DFT results

- MgHfTiAg [Cmm2]: PBEsol+DMFT Sommerfeld constant 4.836 mJ/(mol K²)
- C16 Zr2Ni [I4/mcm], +1.5% uniaxial strain along [110]: PBEsol+DMFT Sommerfeld constant 8.118 mJ/(mol K²); vs measured: unstrained Zr2Ni (CuAl2 type, I4/mcm): Sommerfeld coefficient = 14.55 mJ/(mol K²)
- Ge1 Ru3 [Fm-3m]: PBEsol+DMFT Sommerfeld constant 28.788 mJ/(mol K²)
- As1 B5 N4 [I-4]: PBEsol heat capacity Cp at room temperature 112.5 J/(mol K), absolute entropy at 298.15 K 60.56 J/(mol K), directionally averaged long-wavelength refractive index 2.470, birefringence (ne − no) -0.023
- Co1 Mn1 Sn1 [Pmmn]: r²SCAN distance to the convex hull 118 meV per atom, energy of cohesion 3.76 eV/atom, DOS(EF) 0.37 per eV per atom, bare electronic specific heat coefficient γ 2.61 mJ/(mol K²), ρ_calc 8.31 g/cm3, ΔHf (incl. SOC) -0.015 eV/atom; vs measured: Co1 Mn1 Sn1 (Ni2In type, P63/mmc): density = 9.17 g/cm³ (295 K, X-ray density, X-ray powder diffraction)
- B2 La1 Rh3 [P6/mmm]: r²SCAN heat capacity at 50 K and constant volume 37.2 J/(mol K), heat capacity at 100 K and constant volume 76.8 J/(mol K), heat capacity at 200 K and constant volume 115.2 J/(mol K), heat capacity at 298 K and constant volume 130.8 J/(mol K), heat capacity at 600 K and constant volume 144.6 J/(mol K), heat capacity at 1000 K and constant volume 147.6 J/(mol K)
- Cu [Fm-3m]: first-order quasi-harmonic phonons in HSE06 (with r2SCAN's k-mesh correction) coefficient of linear thermal expansion αL at room temperature, averaged over directions (HSE06 hybrid functional) 18.0 10⁻⁶/K, mean αL (HSE06, 300–1000 K) 18.7 10⁻⁶/K, Grüneisen γ (300 K, HSE06) 2.04, thermal pressure coefficient γV at room temperature calculated with HSE06 6.71 MPa/K, Reuss bulk modulus BR at room temperature (HSE06) 117.8 GPa, HSE06 isobaric heat capacity at room temperature 24.7 J/(mol K); vs measured: linear thermal expansion coefficient = 17 10⁻⁶/K (annealed), Grüneisen parameter = 1.96 (fcc), bulk modulus = 140 GPa (fcc), heat capacity = 5.82 cal/(mol K)
- Pt7 Sb1 [Fm-3m]: r²SCAN distance to the convex hull 34 meV per atom, energy of cohesion 5.39 eV/atom, DOS(EF) 1.17 per eV per atom, bare electronic specific heat coefficient γ 22.00 mJ/(mol K²), ρ_calc 19.4 g/cm3, ΔHf (incl. SOC) -0.076 eV/atom
- RhPt2Zn [I4/mmm]: PBEsol+DMFT Sommerfeld constant 17.552 mJ/(mol K²)
- Ag1 Sr3 [Cmcm]: r²SCAN distance to the convex hull 6 meV per atom, energy of cohesion 2.21 eV/atom, DOS(EF) 1.03 per eV per atom, bare electronic specific heat coefficient γ 9.72 mJ/(mol K²), ρ_calc 3.56 g/cm3
- Ba6NiAg3 [P21/c]: r²SCAN distance to the convex hull 65 meV per atom, energy of cohesion 2.65 eV/atom, DOS(EF) 0.69 per eV per atom, bare electronic specific heat coefficient γ 16.3 mJ/(mol K²), ρ_calc 4.79 g/cm3
- Ba4 F6 O1 [P6_3mc]: r²SCAN lattice vibrational entropy at 50 K 56 J/(mol K), lattice vibrational entropy at 100 K 146 J/(mol K), lattice vibrational entropy at 200 K 290 J/(mol K), lattice vibrational entropy at 298 K 388 J/(mol K), lattice vibrational entropy at 600 K 573 J/(mol K), lattice vibrational entropy at 1000 K 712 J/(mol K)
- Mo1 Pb2 [I4/mcm]: PBEsol+DMFT Sommerfeld constant 5.868 mJ/(mol K²)
- V4W4Mo5 [C2/m]: r²SCAN distance to the convex hull 34 meV per atom, energy of cohesion 6.14 eV/atom, DOS(EF) 0.48 per eV per atom, bare electronic specific heat coefficient γ 14.7 mJ/(mol K²), ρ_calc 12.11 g/cm3, ΔHf (incl. SOC) -0.074 eV/atom
- C4 N1 V4 W1 [R-3m], with the lattice vectors of Ti4WC4N: PBEsol+DMFT Sommerfeld constant 17.74 mJ/(mol K²)
- Hf4GaGe [I422]: r²SCAN distance to the convex hull 0.0 meV per atom, energy of cohesion 5.97 eV/atom, DOS(EF) 0.56 per eV per atom, bare electronic specific heat coefficient γ 7.98 mJ/(mol K²), ρ_calc 12.22 g/cm3, ΔHf (incl. SOC) -0.607 eV/atom
- D019 WCo3, biaxial ε∥ = -1.2%, (0001) plane: PBEsol+DMFT Sommerfeld constant 16.516 mJ/(mol K²)
- Pd1 S8 Ta4 [P6_3/mmc]: r²SCAN distance to the convex hull 0.0 meV per atom, energy of cohesion 5.72 eV/atom, DOS(EF) 0.46 per eV per atom, bare electronic specific heat coefficient γ 14.0 mJ/(mol K²), ρ_calc 7.49 g/cm3, ΔHf (incl. SOC) -1.129 eV/atom
- La4 Mg3 Ni2 [P2/m]: r2SCAN+DMFT at 600 K with a fixed double counting minimum of the magnetic-ion character at the VBM and at the CBM (DMFT, 0 if gapless or if the gap is set by a wide band) 0.00 %, electronic heat capacity coefficient by DMFT 18.09 mJ/(mol K²)
- Mg3 Ni7 Rh1 Y1 [R3m]: r²SCAN distance to the convex hull 27 meV per atom, energy of cohesion 4.21 eV/atom, DOS(EF) 0.88 per eV per atom, bare electronic specific heat coefficient γ 25.0 mJ/(mol K²), ρ_calc 6.80 g/cm3
- Ge3 N4 [I-43d]: r²SCAN lattice vibrational entropy at 50 K 3.5 J/(mol K), lattice vibrational entropy at 100 K 18.9 J/(mol K), lattice vibrational entropy at 200 K 60.9 J/(mol K), lattice vibrational entropy at 298 K 100.1 J/(mol K), lattice vibrational entropy at 600 K 195.3 J/(mol K), lattice vibrational entropy at 1000 K 277.2 J/(mol K); vs measured: Ge3 N4 (phase not stated): standard entropy = 167 J/(mol K) (298 K)
- Ag1 Ga1 Ni2 [P4/mmm], with the lattice vectors of PdNi2Ga: PBEsol+DMFT Sommerfeld constant 4.732 mJ/(mol K²)
- Cu1 Ir1 O6 Sr3 [C2/c]: PBEsol+DMFT Sommerfeld constant 57.02 mJ/(mol K²)
- amorphous Al0.71Si0.16Ba0.08Sr0.05O1.515: r2SCAN+rVV10 (remark: a learned potential made the glass) lattice vibrational entropy at room temperature 1.85 k_B per atom, vibrational zero-point energy 88.9 meV per atom